Calculated properties

1. TiNb<sub>5</sub>C<sub>4</sub> in C2/m, #12: r2SCAN meta-GGA resistivity–mean free path product along the worst axis 32.1 ×10⁻¹⁶ Ω m²